Computed values

When NbZr2B6 in R-3m, no. 166 is calculated with DFT (PBEsol), the formation energy from the elements is -0.99 eV/atom.
We ran r2SCAN+rVV10 on UMnNSe in P4/nmm, no. 129 and found that its formation energy from the elements is -1.24 eV/atom.
When Li7B6 in P-6m2, no. 187 is calculated with DFT (PBE), the formation energy from the elements is -0.12 eV/atom.
When Ni2Lu2O7 in Fd-3m, no. 227 is calculated with r2SCAN meta-GGA, the formation energy from the elements is -2.29 eV/atom.
We ran PBE0 on Li2MgC2O6 in R-3, no. 148 and found that its formation energy from the elements is -2.02 eV/atom.
When MgBe2Cl6 in C222 is calculated with r2SCAN+rVV10, the formation energy from the elements is -1.82 eV/atom.
When ZnAg2SiO4 in P4_2/nnm, no. 134 is calculated with r2SCAN meta-GGA, the formation energy from the elements is -1.57 eV/atom.
When CSi2 in Cm, no. 8 is calculated with revPBE (remark: doubtful: it includes the strain energy of another functional's geometry), the formation energy from the elements is 0.23 eV/atom.